Calculated properties

crystal; space group; case; theory; remark; result
AgAuInPd; Pmmm; on the lattice of PdAuCuIn; PBEsol; -; "DOS within ~0.2 eV of EF 0.361 states/eV per atom; average vF 7.871 10⁵ m/s; ħω_p (directional average) 7.118 eV; (ρλ)_avg over directions 9.670 10⁻¹⁶ Ω m²"
ScTa3Zr2; P-62m; -; MS-B86bl; -; DOS within ~0.2 eV of EF 1.302 states/eV per atom
NSSc2; R3m; -; PBEsol; -; "DOS within ~0.2 eV of EF 0.440 states/eV per atom; average vF 3.535 10⁵ m/s; arithmetic mean of the Voigt and Reuss shear moduli 104.7 GPa; E_Hill 254.4 GPa; single-crystal elastic constant C11 277.6 GPa; single-crystal elastic constant C12 81.67 GPa"
CLa4Se3; P2/c; (010) facet, 8.4 Å film; PBEsol; -; DOS within ~0.2 eV of EF 0.439 states/eV per atom
AuCu2Zn; Pmmm; (110) facet, 4.4 Å film; HSE06; doubtful; DOS within ~0.2 eV of EF 0.275 states/eV per atom
AlCaMgPt2; I-4m2; (100) facet, 8.2 Å film; rev-vdW-DF2; doubtful; DOS within ~0.2 eV of EF 0.349 states/eV per atom
C4GeSi3Sn2; R3m; at 6 GPa; PBEsol; -; DOS within ~0.2 eV of EF 0.129 states/eV per atom
Hf3N4Ti; Pmmm; -; AM05; -; DOS within ~0.2 eV of EF 0.337 states/eV per atom
As3Au2Ba3Pt; R32; -; LDA; -; DOS within ~0.2 eV of EF 0.215 states/eV per atom
NbTa6; R-3; -; r2SCAN; -; DOS within ~0.2 eV of EF 1.349 states/eV per atom
WP2; Cmc21; -1% biaxial strain in the (001) plane; PBEsol; -; "DOS within ~0.2 eV of EF 0.172 states/eV per atom; strain-induced change in total energy 3.801 meV per atom; mean biaxial stress (tension positive) -4.306 GPa"
AgGa2LaMg; I-4m2; -; TPSS; -; DOS within ~0.2 eV of EF 0.497 states/eV per atom
CSiSn3; R3m; -; r2SCAN; -; DOS within ~0.2 eV of EF 0.200 states/eV per atom
InNTi3; C2/m; (010) facet, 8.3 Å film; PBEsol; -; DOS within ~0.2 eV of EF 0.966 states/eV per atom
La3P2Se; Immm; -; PBEsol; -; "DOS within ~0.2 eV of EF 0.303 states/eV per atom; arithmetic mean of the Voigt and Reuss shear moduli 45.13 GPa; E_Hill 113.8 GPa; polycrystalline Poisson's ratio ν (Hill average) 0.260; longitudinal sound speed in the polycrystalline material 4.925 km/s; transverse acoustic velocity vT in polycrystalline form 2.804 km/s"
rock-salt TiC; Fm-3m; -; PBEsol; -; "DOS within ~0.2 eV of EF 0.149 states/eV per atom; average vF 5.619 10⁵ m/s"
Ga5RhU; P4/mmm; -; HSE06; -; DOS within ~0.2 eV of EF 0.433 states/eV per atom
HfV2C2; R-3m; -; HSE06; -; "DOS within ~0.2 eV of EF 0.250 states/eV per atom; arithmetic mean of the Voigt and Reuss shear moduli 129.7 GPa; E_Hill 329.8 GPa; single-crystal elastic constant C11 475.1 GPa; single-crystal elastic constant C12 111.9 GPa; single-crystal elastic constant C13 129.4 GPa"
Ag4Cu3; I4mm; (100) surface, 4.2 Å film; LDA; -; DOS within ~0.2 eV of EF 0.269 states/eV per atom
AsNi5Pb; P4/mmm; on the lattice of Ni5GeAs; HSE06; -; DOS within ~0.2 eV of EF 0.334 states/eV per atom
C3HfTa2V; R3m; -; OFR2; -; DOS within ~0.2 eV of EF 0.642 states/eV per atom
LuMgZn; P-62m; -; HISS; doubtful: it relaxed to a cell whose proportions differ from the given one's by over 8%; DOS within ~0.2 eV of EF 0.441 states/eV per atom
Al2Au2CuHf2Zn; P-4m2; -; PBEsol; -; "DOS within ~0.2 eV of EF 0.344 states/eV per atom; arithmetic mean of the Voigt and Reuss shear moduli 31.20 GPa; E_Hill 87.32 GPa; single-crystal elastic constant C11 192.0 GPa; single-crystal elastic constant C12 109.9 GPa; single-crystal elastic constant C13 130.8 GPa"
CoNi2W; I4/mmm; -; PBEsol; -; "DOS within ~0.2 eV of EF 0.790 states/eV per atom; average vF 2.676 10⁵ m/s; arithmetic mean of the Voigt and Reuss shear moduli 124.1 GPa; E_Hill 325.3 GPa; single-crystal elastic constant C11 389.7 GPa; single-crystal elastic constant C12 261.0 GPa"